| crystal | symmetry | functional | main EELS peak energy (TDDFT) [eV] |
|---|---|---|---|
| orthorhombic Li₂CdAl | Pmma, #51 | time-dependent r2SCAN | 11.4 |